First-principles data

[DFT (r2SCAN)] Na₂HfTaO₆ (P4/mmm): volume of the conventional unit cell = 129.9 Å³, number of atoms in the cell = 10
[HSEsol] ReCoB₂ (Amm2): unit cell volume = 69.37 Å³, number of atoms in the cell = 8
[PET-MAD-S 1.6 (machine-learned potential)] K₂PbHgCl₆ (R3): unit-cell volume (hexagonal axes, 30 atoms) = 927.4 Å³, volume per atom = 30.91 Å³
[r2SCAN+rVV10] HgSb2Se2Cl2 (C2/m): unit cell volume = 389.9 Å³, number of atoms in the cell = 14
[DFT (r2SCAN)] LiAlBPN₄ (I-4): unit cell volume (Z = 2) = 133.1 Å³
[DFT (PBEsol)] PbSn₂ZnSe₂S₂ (P1): cell volume (8 atoms) = 204.6 Å³
[r2SCAN+SOC] BaPt₂Zn₂ (I4/mmm): unit cell volume = 208.3 Å³, number of atoms in the cell = 10
[LAK] Ag₆InSn (P4/mmm): unit cell volume = 165.4 Å³, number of atoms in the cell = 8, volume per atom = 20.68 Å³
[r2SCAN+rVV10] Sn₅Te₇ (C2/m): cell volume V = 779.0 Å³, number of atoms in the cell = 24
[MACE-MPA-0 (machine-learned potential)] CrMnTe₂ (P-3m1) (remark: doubtful: it relaxed to a cell whose proportions differ from the given one's by over 8%): unit cell volume = 93.86 Å³, number of formula units Z = 1, volume per atom = 23.47 Å³
[DFT (LDA)] KScO₂ (P6₃/mmc): volume of the unit cell (Z = 2) = 103.1 Å³
[hybrid DFT (HSE06)] Na₂AgCl₃ (Immm): volume of the unit cell (12 atoms) = 268.4 Å³
[DFT (LDA)] CsRbGe₂F₆ (Pm): volume of the unit cell (10 atoms) = 187.7 Å³, volume per atom = 18.77 Å³
[DFT (r2SCAN)] IrCoSi₄ (R-3m): conventional cell volume (hexagonal axes) = 499.0 Å³, number of atoms in the cell = 36
[DFT (PBEsol)] ZnPbSSe (R3m): unit cell volume (hexagonal axes) = 263.1 Å³, number of formula units Z = 3
[DFT (r2SCAN)] UCoB₂ (Pnma): unit cell volume (Z = 4) = 179.5 Å³, volume per atom = 11.22 Å³
[RPBE] layered perovskite La₂Ti₂O₇ (P2₁): unit cell volume (Z = 4) = 598.0 Å³
[MACE-MPA-0 (machine-learned potential)] SnSiO4 (Pmn21): conventional cell volume = 122.7 Å³, number of atoms in the cell = 12, volume per atom = 10.22 Å³
[DFT (r2SCAN)] Mn₂Ga₅ (P4/mbm): unit cell volume (Z = 2) = 207.9 Å³
[DFT (PBEsol)] WPt3 (P4/mmm): conventional cell volume (Z = 1) = 60.26 Å³, volume per atom = 15.07 Å³
[r2SCAN+rVV10] Li₂BaSn₂Te₄ (R-3m): unit-cell volume (hexagonal axes) = 853.5 Å³, number of formula units Z = 3
[DFT (r2SCAN)] La₅RuTl₂ (Pbam): unit cell volume (16 atoms) = 511.7 Å³
[DFT (LDA)] CdTiTeO₆ (P312): volume of the unit cell = 105.8 Å³, number of atoms in the cell = 9, volume per atom = 11.75 Å³
[PET-OMAD-S (machine-learned potential)] ZrSi (Pm-3m): unit-cell volume = 35.35 Å³, number of atoms in the cell = 2
[DFT (PBEsol)] Mo₂RhC (P6₃/mmc): volume of the conventional unit cell (Z = 2) = 101.7 Å³
[revPBE] plattnerite (PbO₂): conventional cell volume = 90.96 Å³, number of atoms in the cell = 6
[DFT (r2SCAN)] MoN₂ (P6₃/mmc): cell volume (Z = 2) = 56.94 Å³
[DFT (r2SCAN)] Cu₂AgIn₃ (P31m): cell volume V = 1385 Å³, number of atoms in the cell = 72, volume per atom = 19.23 Å³
[PBEsol+SOC] HfPdIn₂ (P4/mmm): volume of the conventional unit cell (Z = 1) = 75.73 Å³
[PET-OMat-S (machine-learned potential)] CoNiCu (Imm2): unit-cell volume (6 atoms) = 66.77 Å³
[DFT (r2SCAN)] BaMgTiSe4 (P4/nbm): volume of the conventional unit cell = 442.5 Å³, number of formula units Z = 2
[DFT (r2SCAN)] VPt6Ga (P4/mmm): conventional cell volume (8 atoms) = 118.8 Å³, volume per atom = 14.85 Å³